DFT results

Ba4SiI3 (P2/c) by r2SCAN+rVV10 => partial DOS of Ba 5d states at EF per eV and Ba atom 0.61, partial DOS of Si 3p states at EF per eV and Si atom 0.12, partial DOS of I 5p states at EF per eV and I atom 0.026
orthorhombic terbium nickel germanide (TbNiGe₃) (Cmmm) by r²SCAN => partial DOS of Tb 5d states at EF per eV and Tb atom 0.42, partial DOS of Ni 3d states at EF per eV and Ni atom 0.29, partial DOS of Ge 4s states at EF per eV and Ge atom 0.020, partial DOS of Ge 4p states at EF per eV and Ge atom 0.14
orthorhombic Ca-Pt-Sn compound CaPtSn (Pnma) by r²SCAN => partial DOS of Ca 3d states at EF per eV and Ca atom 0.26, partial DOS of Pt 5d states at EF per eV and Pt atom 0.19, partial DOS of Sn 5s states at EF per eV and Sn atom 0.039, partial DOS of Sn 5p states at EF per eV and Sn atom 0.49
Mg10Zn3In3 (P-62m) by r²SCAN => partial DOS of Zn 3d states at EF per eV and Zn atom 0.005, partial DOS of In 5s states at EF per eV and In atom 0.059, partial DOS of In 5p states at EF per eV and In atom 0.52
tetragonal thallium vanadium selenide (Tl₄VSe₄) (I4̄2m) by r2SCAN+rVV10 => partial DOS of Tl 6s states at EF per eV and Tl atom 0.026, partial DOS of Tl 6p states at EF per eV and Tl atom 0.044, partial DOS of V 3d states at EF per eV and V atom 1.22, partial DOS of Se 4p states at EF per eV and Se atom 0.17
monoclinic La-Ru-Ag compound La₆Ru₂Ag (C2/m) by r²SCAN => partial DOS of La 5d states at EF per eV and La atom 0.69, partial DOS of La 4f states at EF per eV and La atom 0.079, partial DOS of Ru 4d states at EF per eV and Ru atom 0.32, partial DOS of Ag 4d states at EF per eV and Ag atom 0.056
monoclinic Ba-Sr-Ca compound Ba₅Sr₂Ca₅ (C2/m) by r²SCAN => partial DOS of Ba 5d states at EF per eV and Ba atom 0.98, partial DOS of Sr 4d states at EF per eV and Sr atom 0.71, partial DOS of Ca 3d states at EF per eV and Ca atom 0.47
monoclinic calcium gallium oxide (Ca₆Ga₂O) (P2₁/c) by r²SCAN => partial DOS of Ca 3d states at EF per eV and Ca atom 0.30, partial DOS of Ga 4s states at EF per eV and Ga atom 0.009, partial DOS of Ga 4p states at EF per eV and Ga atom 0.98, partial DOS of O 2p states at EF per eV and O atom 0.012
triclinic Ag-Zn-In compound Ag₅Zn₂In₂ (P1̄) by r²SCAN => partial DOS of Ag 4d states at EF per eV and Ag atom 0.036, partial DOS of Zn 3d states at EF per eV and Zn atom 0.004, partial DOS of In 5s states at EF per eV and In atom 0.12, partial DOS of In 5p states at EF per eV and In atom 0.32
ScCoAl2 (Cmcm) by r²SCAN => partial DOS of Sc 3d states at EF per eV and Sc atom 0.79, partial DOS of Co 3d states at EF per eV and Co atom 0.88, partial DOS of Al 3p states at EF per eV and Al atom 0.40
tetragonal Sr-Pd-Al compound SrPdAl₃ (I4mm) by r²SCAN => partial DOS of Sr 4d states at EF per eV and Sr atom 0.45, partial DOS of Pd 4d states at EF per eV and Pd atom 0.18, partial DOS of Al 3p states at EF per eV and Al atom 0.37
tetragonal Zr-V-Pt compound Zr₃VPt₁₂ (P4/mmm) by r²SCAN => partial DOS of Zr 4d states at EF per eV and Zr atom 0.095, partial DOS of V 3d states at EF per eV and V atom 0.82, partial DOS of Pt 5d states at EF per eV and Pt atom 0.28
trigonal calcium platinum zinc phosphide (Ca₃Pt₂Zn₂P₄) (P3̄m1) by r²SCAN => partial DOS of Ca 3d states at EF per eV and Ca atom 0.13, partial DOS of Pt 5d states at EF per eV and Pt atom 0.42, partial DOS of Zn 3d states at EF per eV and Zn atom 0.001, partial DOS of P 3p states at EF per eV and P atom 0.27
orthorhombic Nb₄SiC₂ (Cmcm) by r²SCAN => partial DOS of Nb 4d states at EF per eV and Nb atom 0.53, partial DOS of Si 3p states at EF per eV and Si atom 0.082, partial DOS of C 2p states at EF per eV and C atom 0.077
orthorhombic zirconium nickel silicide (Zr₂Ni₂Si₃) (Cmcm) by r²SCAN => partial DOS of Zr 4d states at EF per eV and Zr atom 0.56, partial DOS of Ni 3d states at EF per eV and Ni atom 0.43, partial DOS of Si 3p states at EF per eV and Si atom 0.12
Y6MgZn (I4/mmm) by r²SCAN => partial DOS of Y 4d states at EF per eV and Y atom 0.89, partial DOS of Zn 3d states at EF per eV and Zn atom 0.010
monoclinic Ti-Ta-Nb compound TiTa₅Nb₄ (C2/m) by r²SCAN => partial DOS of Ti 3d states at EF per eV and Ti atom 1.79, partial DOS of Ta 5d states at EF per eV and Ta atom 1.13, partial DOS of Nb 4d states at EF per eV and Nb atom 1.16
orthorhombic Co-Ni-Rh compound Co₆Ni₅Rh (Cmmm) by r²SCAN => partial DOS of Co 3d states at EF per eV and Co atom 0.88, partial DOS of Ni 3d states at EF per eV and Ni atom 0.54, partial DOS of Rh 4d states at EF per eV and Rh atom 0.44
monoclinic rubidium plutonium oxide (Rb₄PuO₄) (C2/m) by r2SCAN+rVV10 => partial DOS of Pu 6d states at EF per eV and Pu atom 0.004, partial DOS of Pu 5f states at EF per eV and Pu atom 0.094, partial DOS of O 2p states at EF per eV and O atom 0.005
orthorhombic Pd-Sn-Bi compound Pd₂SnBi (Pbcm) by r²SCAN => partial DOS of Pd 4d states at EF per eV and Pd atom 0.31, partial DOS of Sn 5s states at EF per eV and Sn atom 0.091, partial DOS of Sn 5p states at EF per eV and Sn atom 0.48, partial DOS of Bi 6s states at EF per eV and Bi atom 0.054, partial DOS of Bi 6p states at EF per eV and Bi atom 0.50
rhombohedral silver bismuth selenide (Ag₈BiSe₆) (R3̄) by r²SCAN => partial DOS of Ag 4d states at EF per eV and Ag atom 0.26, partial DOS of Bi 6s states at EF per eV and Bi atom 0.24, partial DOS of Bi 6p states at EF per eV and Bi atom 0.072, partial DOS of Se 4p states at EF per eV and Se atom 1.20
La4Pt3 (R-3c) by r²SCAN => partial DOS of La 5d states at EF per eV and La atom 1.02, partial DOS of La 4f states at EF per eV and La atom 0.11, partial DOS of Pt 5d states at EF per eV and Pt atom 0.097
orthorhombic V₄Ge₂N (Pbam) by r²SCAN => partial DOS of V 3d states at EF per eV and V atom 0.76, partial DOS of Ge 4s states at EF per eV and Ge atom 0.007, partial DOS of Ge 4p states at EF per eV and Ge atom 0.10, partial DOS of N 2p states at EF per eV and N atom 0.046
rhombohedral Mg-Ag-Au compound Mg₄Ag₂Au (R3̄m) by r²SCAN => partial DOS of Ag 4d states at EF per eV and Ag atom 0.017, partial DOS of Au 5d states at EF per eV and Au atom 0.037
Pd8Ga2Se (C2/m) by r²SCAN => partial DOS of Pd 4d states at EF per eV and Pd atom 0.30, partial DOS of Ga 4s states at EF per eV and Ga atom 0.060, partial DOS of Ga 4p states at EF per eV and Ga atom 0.35, partial DOS of Se 4p states at EF per eV and Se atom 0.47
orthorhombic Sc-Zr compound ScZr (Cmcm) by r²SCAN => partial DOS of Sc 3d states at EF per eV and Sc atom 0.84, partial DOS of Zr 4d states at EF per eV and Zr atom 0.75
monoclinic La-Y-Co compound LaY₃Co₂ (C2/m) by r²SCAN => partial DOS of La 5d states at EF per eV and La atom 0.64, partial DOS of La 4f states at EF per eV and La atom 0.067, partial DOS of Y 4d states at EF per eV and Y atom 0.72, partial DOS of Co 3d states at EF per eV and Co atom 0.48
hexagonal Ca-Au-Zn compound CaAu₂Zn₃ (P6/mmm) by r²SCAN => partial DOS of Ca 3d states at EF per eV and Ca atom 0.46, partial DOS of Au 5d states at EF per eV and Au atom 0.056, partial DOS of Zn 3d states at EF per eV and Zn atom 0.007
tetragonal Ba-Pt-In-Sn compound Ba₂Pt₄InSn₃ (P4̄m2) by r²SCAN => partial DOS of Ba 5d states at EF per eV and Ba atom 0.60, partial DOS of Pt 5d states at EF per eV and Pt atom 0.31, partial DOS of In 5s states at EF per eV and In atom 0.048, partial DOS of In 5p states at EF per eV and In atom 0.66, partial DOS of Sn 5s states at EF per eV and Sn atom 0.060, partial DOS of Sn 5p states at EF per eV and Sn atom 0.63
tetragonal titanium vanadium germanide (Ti₄VGe₃) (I4/mcm) by r²SCAN => partial DOS of Ti 3d states at EF per eV and Ti atom 0.76, partial DOS of V 3d states at EF per eV and V atom 0.84, partial DOS of Ge 4s states at EF per eV and Ge atom 0.005, partial DOS of Ge 4p states at EF per eV and Ge atom 0.066
monoclinic Au(SeH)Se (C2/m) by r2SCAN+rVV10 => partial DOS of Au 5d states at EF per eV and Au atom 0.021, partial DOS of H 1s states at EF per eV and H atom 0.001, partial DOS of Se 4p states at EF per eV and Se atom 0.072
orthorhombic La-Pt-Sn compound La₂Pt₈Sn (Amm2) by r²SCAN => partial DOS of La 5d states at EF per eV and La atom 0.28, partial DOS of La 4f states at EF per eV and La atom 0.043, partial DOS of Pt 5d states at EF per eV and Pt atom 0.41, partial DOS of Sn 5s states at EF per eV and Sn atom 0.050, partial DOS of Sn 5p states at EF per eV and Sn atom 0.31